First-principles data

LaYCu6Ga4Rh4O24 [P23], element: Y by r2SCAN, harmonic → square root of the one-axis MSD of yttrium atoms at 298 K calculated with the r²SCAN functional 0.081 Å